First-principles data

r²SCAN run on YZnAl (P6̄m2) finished: average Bader charge of Y = 1.55 e, average Bader charge of Zn = -1.54 e, average Bader charge of Al = -0.01 e
r²SCAN+U run on MnFe₂Sb₂(PO₄)₆ (R3̄) finished: average Bader charge of Mn = 1.64 e, average Bader charge of Fe = 2.09 e, average Bader charge of Sb = 3.29 e, average Bader charge of P = 3.90 e, average Bader charge of O = -1.49 e
r²SCAN run on Yb₂RuH₆ (Fm3̄m) finished: average Bader charge of Yb = 1.51 e, average Bader charge of Ru = -0.06 e, average Bader charge of H = -0.49 e
r²SCAN+rVV10 run on Tl5SeBr2F (Cmc21) finished: average Bader charge of Tl = 0.61 e, average Bader charge of Se = -0.91 e, average Bader charge of Br = -0.66 e, average Bader charge of F = -0.80 e
r²SCAN run on TlHgAlF₆ (Imma) finished: average Bader charge of Tl = 0.93 e, average Bader charge of Hg = 1.36 e, average Bader charge of Al = 2.64 e, average Bader charge of F = -0.82 e
r²SCAN+rVV10 run on C₁₁H₁₄N₂O₃ (P1) finished: average Bader charge of C = 0.36 e, average Bader charge of H = 0.09 e, average Bader charge of O = -1.19 e, average Bader charge of N = -0.85 e
r²SCAN run on Pa₂BeB₁₀ (Pbam) finished: average Bader charge of Pa = 1.96 e, average Bader charge of Be = 1.57 e, average Bader charge of B = -0.55 e
r²SCAN run on Sc4HfGa5 (P4/mmm) finished: average Bader charge of Sc = 1.32 e, average Bader charge of Hf = 0.96 e, average Bader charge of Ga = -1.25 e
r²SCAN+rVV10 run on AuGa₄Se₇ (Pmn2₁) finished: average Bader charge of Au = 0.06 e, average Bader charge of Ga = 1.06 e, average Bader charge of Se = -0.61 e
r²SCAN+rVV10 run on PtIn₁₀Se₁₀ (Pbam) finished: average Bader charge of Pt = -1.25 e, average Bader charge of In = 0.96 e, average Bader charge of Se = -0.83 e
r²SCAN run on RbCa₂Nb₃O₁₀ (rubidium calcium niobate) (P4/mmm) finished: average Bader charge of Rb = 0.90 e, average Bader charge of Ca = 1.65 e, average Bader charge of Nb = 2.86 e, average Bader charge of O = -1.28 e
r²SCAN+U run on Ca₂CoWO₆ (C2/m) finished: average Bader charge of Ca = 1.62 e, average Bader charge of Co = 1.44 e, average Bader charge of W = 3.18 e, average Bader charge of O = -1.31 e
r²SCAN run on KTl₂PdF₆ (P2₁/c) finished: average Bader charge of K = 0.89 e, average Bader charge of Tl = 0.88 e, average Bader charge of Pd = 1.59 e, average Bader charge of F = -0.71 e
r²SCAN run on ZrCu₂As₂ (P3̄m1) finished: average Bader charge of Zr = 1.74 e, average Bader charge of Cu = 0.22 e, average Bader charge of As = -1.09 e
r²SCAN+rVV10 run on Tl₁₂PoS₅ (C2/m) finished: average Bader charge of Tl = 0.45 e, average Bader charge of Po = -0.57 e, average Bader charge of S = -0.97 e
r²SCAN run on Ca2RhAu3Ga4 (P-4m2) finished: average Bader charge of Ca = 1.45 e, average Bader charge of Rh = -0.62 e, average Bader charge of Au = -1.19 e, average Bader charge of Ga = 0.32 e